Simulation summary

compound	space group	system	theory	remark	result
Co5Al	Cmmm	-	DFT (r2SCAN)	-	C44 57.9 GPa; C55 160 GPa; C66 156 GPa
AlHf2Ti	P4/mmm	-	DFT (r2SCAN)	-	minimum optical phonon frequency ω_min at the Γ point (imaginary modes negative) 89.65 cm⁻¹
Y2RhZn16	R3m	-	DFT (r2SCAN)	-	E_form -0.3 eV per atom
P42/mnm IrO2 (110) on top of Cmcm TaB (010)	-	-	r2SCAN+rVV10	-	interfacial work of separation 5.78 J/m²; minimum distance across the interface d_min 2.15 Å; Φ(film) − Φ(substrate) 1.69 eV
BaAgAsS3	C2/m	(110) slab, terminated by BaAgS over S, from the bulk band edges	hybrid DFT (HSE06)	-	surface IP 5.4 eV
Co4Cu5	I4/mmm	-	DFT (r2SCAN)	doubtful: the cell isn't fully relaxed; without LO-TO splitting	highest Γ-point phonon frequency 261 cm⁻¹
Si4CGe3	I-42m	(100) slab, 13.1 Å film	DFT (r2SCAN)	-	mean NN distance 2.125 Å; film thickness (nucleus to nucleus) 11.42 Å; shortest interatomic distance d_min 1.930 Å
monolayer BiOI on Au(100)	-	-	r2SCAN+rVV10	-	unrelaxed work of adhesion 0.478 J/m²; interlayer spacing at the contact 3.085 Å; contact work function 5.206 eV; shift of the vacuum level caused by the 2D overlayer -0.753 eV
ordered ScAs0.25P0.75	Cmmm	-	DFT (r2SCAN)	-	number of electrons in occupied 3d states per Sc atom 1.8; number of electrons in occupied 4s states per As atom 1.6; band center ε_4s − E_F of occupied As states -10.64 eV; number of electrons in occupied 4p states per As atom 4.0; band center ε_4p − E_F of occupied As states -2.50 eV; number of electrons in occupied 3p states per P atom 4.1
Mg4Pt3	R-3m	-	DFT-PBEsol	-	minimum optical phonon frequency ω_min at the Γ point (imaginary modes negative) 65.77 cm⁻¹
SrFeIrO5	P-1	-	r2SCAN+U	-	mean on-site interatomic force constant (IFC) for Sr 114 N/m; mean on-site interatomic force constant (IFC) for Fe 315 N/m; mean on-site interatomic force constant (IFC) for Ir 628 N/m; mean on-site interatomic force constant (IFC) for O 210 N/m
RhAu2Zn8	C2/m	-	DFT (r2SCAN)	-	E_form -0.2 eV per atom
FeNi	Cm	-	DFT (r2SCAN)	-	electronic DOS at the Fermi energy 0.73 per eV per atom
monoclinic NiP2	C2/c	-	r2SCAN with spin–orbit coupling	The undoped crystal's own electrons and holes change the coefficient by 10 μV/K or more up to 10¹⁹ per cm³ at 600 K and up to 10²⁰ at 900 K, and the second set's often at heavier doping and lower temperature too. Those values, of which some even have their sign reversed, hang on the gap, and on giving electrons and holes the same relaxation time. r2SCAN usually makes a gap too narrow	intrinsic electrical conductivity divided by the relaxation time at 300 K 0.00072 ×10¹⁸ per Ω m s; intrinsic electrical conductivity divided by the relaxation time at 600 K 0.21 ×10¹⁸ per Ω m s; intrinsic electrical conductivity divided by the relaxation time at 900 K 1.7 ×10¹⁸ per Ω m s
YIr2Ga3	Cmcm	-	DFT (r2SCAN)	-	reflectivity for light of wavelength 450 nm 40 %; reflectivity for light of wavelength 550 nm 52 %; reflectivity for light of wavelength 633 nm 55 %; reflectivity for light of wavelength 650 nm 56 %
CaCu2AsSb	P3m1	-	DFT-PBEsol	-	V/N 21 Å³ per atom